Simulation summary

With HSE06 + spin-orbit coupling, we obtain for p-type conduction in Ca$_{2}$MgBi$_{2}$ (#36) a maximum PF/τ at 300 K with a Seebeck coefficient of at least 100 μV/K in magnitude of 1.8 ×10¹⁰ W/(m K² s), a maximum PF/τ at 600 K with a Seebeck coefficient of at least 100 μV/K in magnitude of 5.0 ×10¹⁰ W/(m K² s) and a maximum PF/τ at 900 K with a Seebeck coefficient of at least 100 μV/K in magnitude of 13 ×10¹⁰ W/(m K² s).

Calculations on electron transport in AgCuIn$_{2}$S$_{4}$ (#82) with r2SCAN + spin-orbit coupling (remark: The undoped crystal's own electrons and holes change the coefficient by 10 μV/K or more up to 10¹⁸ per cm³ at 600 K and up to 10¹⁹ at 900 K, and the second set's often at heavier doping and lower temperature too. Those values hang on the gap, and on giving electrons and holes the same relaxation time. r2SCAN usually makes a gap too narrow. HSE06 gives these bands a gap of 1.26 eV) yield a peak relaxation-time-normalized power factor at 300 K of 1.2 ×10¹⁰ W/(m K² s), a peak relaxation-time-normalized power factor at 600 K of 3.3 ×10¹⁰ W/(m K² s) and a peak relaxation-time-normalized power factor at 900 K of 6.2 ×10¹⁰ W/(m K² s).

Calculations on electrons in BaCuP (P63/mmc) with r2SCAN + spin-orbit coupling (remark: The undoped crystal's own electrons and holes change the coefficient by 10 μV/K or more up to 10²⁰ per cm³ at 300 K, up to 10²¹ at 600 K and up to 10²¹ at 900 K, and the second set's often at heavier doping and lower temperature too. Those values, of which some even have their sign reversed, hang on the overlap, and on giving electrons and holes the same relaxation time. r2SCAN can close a real gap. HSE06 gives these bands no gap) yield a peak relaxation-time-normalized power factor at 300 K of 1.8 ×10¹⁰ W/(m K² s), a peak relaxation-time-normalized power factor at 600 K of 6.2 ×10¹⁰ W/(m K² s) and a peak relaxation-time-normalized power factor at 900 K of 11 ×10¹⁰ W/(m K² s).

Calculations on electron transport in La$_{2}$HfO$_{5}$ (#62) with r2SCAN + spin-orbit coupling yield a peak relaxation-time-normalized power factor at 300 K of 7.0 ×10¹⁰ W/(m K² s), a peak relaxation-time-normalized power factor at 600 K of 12 ×10¹⁰ W/(m K² s) and a peak relaxation-time-normalized power factor at 900 K of 16 ×10¹⁰ W/(m K² s).

With HSE06 + spin-orbit coupling, we obtain for electron transport in SrZnO$_{2}$ (#62) a peak relaxation-time-normalized power factor at 300 K of 2.4 ×10¹⁰ W/(m K² s), a peak relaxation-time-normalized power factor at 600 K of 6.7 ×10¹⁰ W/(m K² s) and a peak relaxation-time-normalized power factor at 900 K of 12 ×10¹⁰ W/(m K² s).

Calculations on electron transport in ordered Mg$_{0.5}$Hg$_{0.5}$SiAs$_{2}$ (#82) with r2SCAN + spin-orbit coupling yield a peak relaxation-time-normalized power factor at 300 K of 4.2 ×10¹⁰ W/(m K² s), a peak relaxation-time-normalized power factor at 600 K of 15 ×10¹⁰ W/(m K² s) and a peak relaxation-time-normalized power factor at 900 K of 34 ×10¹⁰ W/(m K² s).

With r2SCAN + spin-orbit coupling, we obtain for holes in Y2Ti2O5S2 (I4/mmm) (remark: The undoped crystal's own electrons and holes change the coefficient by 10 μV/K or more up to 10¹⁸ per cm³ at 900 K, and the second set's often at heavier doping and lower temperature too. Those values hang on the gap, and on giving electrons and holes the same relaxation time. r2SCAN usually makes a gap too narrow. HSE06 gives these bands a gap of 1.91 eV) a peak relaxation-time-normalized power factor at 300 K of 5.6 ×10¹⁰ W/(m K² s), a peak relaxation-time-normalized power factor at 600 K of 22 ×10¹⁰ W/(m K² s) and a peak relaxation-time-normalized power factor at 900 K of 41 ×10¹⁰ W/(m K² s).

Calculations on electron transport in TlBiTe$_{2}$ (#166) with r2SCAN + spin-orbit coupling (remark: The undoped crystal's own electrons and holes change the coefficient by 10 μV/K or more up to 10¹⁹ per cm³ at 300 K, up to 10¹⁹ at 600 K and up to 10²⁰ at 900 K, and the second set's often at heavier doping and lower temperature too. Those values hang on the gap, and on giving electrons and holes the same relaxation time. r2SCAN usually makes a gap too narrow. HSE06 gives these bands a gap of 0.05 eV) yield a peak relaxation-time-normalized power factor at 300 K of 9.6 ×10¹⁰ W/(m K² s), a peak relaxation-time-normalized power factor at 600 K of 30 ×10¹⁰ W/(m K² s) and a peak relaxation-time-normalized power factor at 900 K of 61 ×10¹⁰ W/(m K² s).

Calculations on electron transport in KAsOF$_{4}$ (#14) with HSE06 + spin-orbit coupling yield a peak relaxation-time-normalized power factor at 300 K of 3.7 ×10¹⁰ W/(m K² s), a peak relaxation-time-normalized power factor at 600 K of 9.5 ×10¹⁰ W/(m K² s) and a peak relaxation-time-normalized power factor at 900 K of 15 ×10¹⁰ W/(m K² s).

With r2SCAN + spin-orbit coupling, we obtain for electron transport in Sn$_{2}$GeF$_{8}$ (#12) a peak relaxation-time-normalized power factor at 300 K of 27 ×10¹⁰ W/(m K² s), a peak relaxation-time-normalized power factor at 600 K of 55 ×10¹⁰ W/(m K² s) and a peak relaxation-time-normalized power factor at 900 K of 70 ×10¹⁰ W/(m K² s).

With HSE06 + spin-orbit coupling, we obtain for p-type conduction in molybdenite (MoS$_{2}$) (#194) a maximum PF/τ at 900 K with a Seebeck coefficient of at least 100 μV/K in magnitude of 19 ×10¹⁰ W/(m K² s).

With HSE06 hybrid DFT, we obtain for electron transport in HoCuPb (#186) a peak relaxation-time-normalized power factor at 300 K of 1.5 ×10¹⁰ W/(m K² s), a peak relaxation-time-normalized power factor at 600 K of 6.0 ×10¹⁰ W/(m K² s) and a peak relaxation-time-normalized power factor at 900 K of 12 ×10¹⁰ W/(m K² s).